Computed values

We ran PBE+D3(BJ) on an ultrathin sheet of Ni2STe (R3m, rhombohedral) (N = 2 layers) and found that its cleavage energy Ecl is 0.85 J/m².
We ran PBE+D3(BJ) on an ultrathin sheet of Sn2Hf2S3Se5 (Cm, monoclinic) (1-layer slab) and found that its cleavage energy Ecl is 0.37 J/m².
We ran r²SCAN+D3(BJ) on an ultrathin sheet of 4Hb-tantalum diselenide (N = 2 layers) (remark: doubtful: differences from other cells or methods may come from unequal k-meshes, smearings or other settings) and found that its cleavage energy Ecl is 0.48 J/m².
We ran PBE+D3(BJ) on a sheet of WSSe (R3m) (1 layer) and found that its cleavage energy Ecl is 0.58 J/m².
We ran rev-vdW-DF2 on a sheet of Sb2Se3 (Pnma) (2 layers) and found that its cleavage energy Ecl is 0.45 J/m².
When an ultrathin sheet of NbS2 (niobium disulphide) (P-3m1, trigonal) (1-layer slab) is calculated with PBE+D3(BJ), the cleavage energy Ecl is 0.61 J/m².
We ran LDA (VWN) on a sheet of 1T-PtSe2 (P-3m1) (3 layers) (remark: doubtful: it includes the strain energy of another functional's geometry) and found that its cleavage energy Ecl is 0.45 J/m².
We ran rev-vdW-DF2 on an ultrathin sheet of SnGeSe2 (Pmc21, orthorhombic) (N = 3 layers) and found that its cleavage energy Ecl is 0.56 J/m².
When an ultrathin sheet of BiSbSe2Te (C2/m, monoclinic) (N = 2 layers) is calculated with PBE+D3(BJ), the cleavage energy Ecl is 0.42 J/m².
When an ultrathin sheet of SnTiSe4 (P2/m, monoclinic) (N = 2 layers) is calculated with PBE+D3(BJ), the cleavage energy Ecl is 0.44 J/m².
We ran PBE on a sheet of HfSSe (P3m1) (1 layer) (remark: doubtful: it includes the strain energy of another functional's geometry) and found that its cleavage energy Ecl is -0.02 J/m².
We ran r²SCAN+D3(BJ) on an ultrathin sheet of 3R-gallium(II) selenide (1-layer slab) and found that its cleavage energy Ecl is 0.26 J/m².